Simulation summary

| crystal | symmetry | case | functional | remark | result | lab value |
|---|---|---|---|---|---|---|
| lanthanum manganese germanide (LaMnGe3) | P63/mmc, #194 | - | DFT (r2SCAN) | - | volume per atom 20.1 Å³/atom | - |
| zinc-blende AlAs | F-43m | +2% biaxial strain in the (111) plane | DFT-PBEsol | - | lattice parameter a 5.738 Å; mass density 3.585 g/cm3; mean nearest-neighbor separation 2.463 Å; shortest center-to-vertex distance in the As coordination polyhedron 2.463 Å; longest As–neighbour distance in the first coordination sphere 2.492 Å; out-of-plane strain ε_⊥ for the (111) orientation -1.046 % | unstrained AlAs (F-43m): density 3.79 g/cm³ (298 K); unstrained AlAs (zincblende, F-43m): a = 5.62 Å (298 K) |
| ScPt2Si | P63/mmc | - | DFT (r2SCAN) | - | ΔE_f -1.16 eV atom⁻¹ | - |
| Bi3SbTe6 | Pm, #6 | nanosheet, 2 layers thick | PBE+D3(BJ) | doubtful | cleaving energy 0.36 J/m2 | - |
| lithium nickel manganese oxide (LiNi2MnO4) | Cmmm, #65 | - | a learned potential, quasi-harmonic to first order, on a structure that the potential relaxed and DFT didn't | - | orientationally averaged coefficient of linear thermal expansion α at room temperature from a machine-learned interatomic potential 11.2 10⁻⁶/K; average linear CTE (300–1000 K, MLIP) 13.1 10⁻⁶/K; average Grüneisen parameter at room temperature from a machine-learning potential 1.52; (∂P/∂T)_V at room temperature from a machine-learned interatomic potential 5.48 MPa/K; α_a(300 K) from a machine-learned interatomic potential 10.3 10⁻⁶/K; α_b (300 K, MLIP) 13.6 10⁻⁶/K | - |
| vanadium iron boride (VFe2B2) | P-4m2, #115 | - | DFT (r2SCAN) | - | volume per atom 9.3 Å³/atom | - |
| RbVCl6 | R-3 | - | r²SCAN+rVV10 | - | volume per atom 24.9 Å³/atom | - |
| Mg2Pd4AlSb | P4/mmm | - | DFT (r2SCAN) | - | volume per atom 16.0 Å³/atom | - |